First-principles data

1. Mn$_2$PtPdNi$_2$ (P4/mmm), 6 GPa: MACE-MPA-0 (machine-learned potential) volume 13.1 A^3/atom
2. V$_2$(SO$_4$)$_3$ (C2/c): r2SCAN+U volume 11.8 A^3/atom
3. Co$_2$TcO$_4$(OH)$_3$ (P2$_1$/m): r2SCAN+U+rVV10 volume 12.1 A^3/atom
4. Rb$_3$Pb$_2$NpTe$_6$ (C2/m): r2SCAN+rVV10 volume 38.6 A^3/atom
5. URhGa5 (P4/mmm): r2SCAN volume 18.1 A^3/atom
6. ordered FrTlI$_{1.5}$Br$_{0.5}$ (Pm), -1% [001] uniaxial strain: PBEsol volume 47.1 A^3/atom
7. La$_4$Pt$_3$Ag (Pmm2): r2SCAN volume 26.1 A^3/atom
8. ordered Mg$_{0.25}$Cd$_{0.25}$Hg$_{0.5}$Te (P3m1): PET-OMat-S (machine-learned potential) volume 36.2 A^3/atom